{"compound": "Cu3TaS4 (110)/NdGaO3 (100)", "method": "r2SCAN+rVV10", "work of separation [J/m²]": 1.32, "shortest distance across [Å]": 1.96, "interface dipole [eV]": -0.0474}
{"compound": "LiZnF3", "space_group": "No. 161", "method": "r2SCAN meta-GGA", "bulk modulus [GPa]": 81}
{"compound": "Na2LiF3", "space_group": "No. 71", "method": "HSE06 hybrid DFT", "theoretical band gap [eV]": 9.13}
{"compound": "CaMg(AsO4)F", "space_group": "No. 15", "method": "r2SCAN meta-GGA", "largest Pockels coefficient [pm/V]": 0.00, "largest n3r [pm/V]": 0.00, "largest n3r over the permittivity along the field [pm/V]": 0.00}
{"compound": "Gd2O3", "system": "film, in (0001) orientation,, thickness ≈ 12 Å, Se substituted for the outermost O", "method": "LDA (VWN)", "net moment [μB/atom]": 2.80}
{"compound": "RhCo2Ni8", "space_group": "No. 12", "system": "biaxially strained by -2.4% in the (010) plane, cell otherwise fixed", "method": "DFT (PBEsol)", "mean distance to the nearest neighbour [Å]": 2.380, "shortest distance from Ni to its first shell of neighbours [Å]": 2.360, "longest distance from Ni to its first shell of neighbours [Å]": 2.485}
{"compound": "Heusler LiAg2In", "method": "r2SCAN meta-GGA", "electrons per atom (filled shells, Ag 4d)": 9.8, "band centre from the Fermi level (filled shells, Ag 4d) [eV]": -5.10, "electrons per atom (filled shells, In 5s)": 1.4, "band centre from the Fermi level (filled shells, In 5s) [eV]": -5.97, "electrons per atom (filled shells, In 5p)": 2.8, "band centre from the Fermi level (filled shells, In 5p) [eV]": -2.64}
{"compound": "La3Pd2Ag3", "space_group": "No. 63", "method": "r2SCAN meta-GGA", "interband ε2 (3 eV)": 9.9, "interband ε2 (5 eV)": 6.1}